compound; space group; functional; result
Au3Al2; Pnma; DFT-r2SCAN; "Re(ε) at 633 nm -14; imaginary relative permittivity (2nk) at 633 nm 23"
Fe₈Sn; I4/mmm; DFT-r2SCAN; "Re(ε) at 633 nm -3.8; imaginary relative permittivity (2nk) at 633 nm 17"
SrCaRhP; Amm2; DFT-r2SCAN; "Re(ε) at 633 nm 7.9; imaginary relative permittivity (2nk) at 633 nm 17"
ScCoNiAl; F4̄3m; DFT-r2SCAN; "Re(ε) at 633 nm 1.6; imaginary relative permittivity (2nk) at 633 nm 18"
Mg₃Si₂; P4/mbm; DFT-r2SCAN; "Re(ε) at 633 nm 11; imaginary relative permittivity (2nk) at 633 nm 25"
Y₂RuAuGa₄; Amm2; DFT-r2SCAN; "Re(ε) at 633 nm 4.2; imaginary relative permittivity (2nk) at 633 nm 22"
Rb₃Li₂ZnF₉; P3̄m1; DFT-r2SCAN; "Re(ε) at 633 nm 1.6; imaginary relative permittivity (2nk) at 633 nm 0.09"
SrMg₂Si₂; P2₁/m; DFT-r2SCAN; "Re(ε) at 633 nm 19; imaginary relative permittivity (2nk) at 633 nm 12"
MnCu₅; Cmmm; DFT-r2SCAN; "Re(ε) at 633 nm -5.6; imaginary relative permittivity (2nk) at 633 nm 12"
Zr₂NiGe; P2₁/m; DFT-r2SCAN; "Re(ε) at 633 nm 0.39; imaginary relative permittivity (2nk) at 633 nm 15"
Ti₃BiH; Pm3̄m; DFT-r2SCAN; "Re(ε) at 633 nm 0.94; imaginary relative permittivity (2nk) at 633 nm 20"
ScTe₂; Cmcm; r2SCAN+rVV10; "Re(ε) at 633 nm 10; imaginary relative permittivity (2nk) at 633 nm 12"
La₅ScSe₆; C2/m; r2SCAN+rVV10; "Re(ε) at 633 nm -1.5; imaginary relative permittivity (2nk) at 633 nm 2.5"
zirconium(IV) telluride; P6₃mc; r2SCAN+rVV10; "Re(ε) at 633 nm -0.51; imaginary relative permittivity (2nk) at 633 nm 7.6"
Sr2AuGa3Sn4; P-4m2; DFT-r2SCAN; "Re(ε) at 633 nm 1.6; imaginary relative permittivity (2nk) at 633 nm 27"
Cu₂Au₃Al₂; Immm; DFT-r2SCAN; "Re(ε) at 633 nm -5.7; imaginary relative permittivity (2nk) at 633 nm 20"
Zr₆IrIn₂; P6̄2m; DFT-r2SCAN; "Re(ε) at 633 nm 2.0; imaginary relative permittivity (2nk) at 633 nm 19"
La8As3Te4S; R-3m; r2SCAN+rVV10; "Re(ε) at 633 nm 4.9; imaginary relative permittivity (2nk) at 633 nm 1.8"
Fr₂CuO₂; I4/mmm; r2SCAN+rVV10; "Re(ε) at 633 nm -0.45; imaginary relative permittivity (2nk) at 633 nm 1.6"
Ba₂IrPtZn₆; Fm3̄m; DFT-r2SCAN; "Re(ε) at 633 nm 11; imaginary relative permittivity (2nk) at 633 nm 6.7"
Zn₄Al₅; I4/mmm; DFT-r2SCAN; "Re(ε) at 633 nm -19; imaginary relative permittivity (2nk) at 633 nm 37"
SrMnN₃; Cmcm; DFT-r2SCAN; "Re(ε) at 633 nm 2.7; imaginary relative permittivity (2nk) at 633 nm 15"
YCuZn; P6̄2m; DFT-r2SCAN; "Re(ε) at 633 nm -0.09; imaginary relative permittivity (2nk) at 633 nm 13"
dicobalt silicide; Pnma; DFT-r2SCAN; imaginary relative permittivity (2nk) at 633 nm 24